Compound; Symmetry; Theory; Result
Sc₂CoAu; P4/mmm; DFT (r2SCAN); bulk modulus 110 GPa
C₃₁H₄₁ClCuN₅O; P1; r²SCAN+rVV10; "ΔE_hull 144 meV atom⁻¹; E_coh 4.70 eV atom⁻¹; D_calc 1.40 g cm⁻³"
La₃BeAlS₇; P6₃; r²SCAN with HSE06 band edges; "p-type doping limit above the VBM 1.48 eV; n-type doping limit below the CBM 0.87 eV"
Rb2Te2; P-62m; r²SCAN+rVV10; "n(Rb 4p) per atom summed over filled states 6.0; rubidium 4p band centre (filled states only, valence band top at zero) -11.15 eV; n(Te 5s) per atom summed over filled states 1.8; tellurium 5s band centre (filled states only, valence band top at zero) -10.10 eV; n(Te 5p) per atom summed over filled states 4.8; tellurium 5p band centre (filled states only, valence band top at zero) -1.48 eV"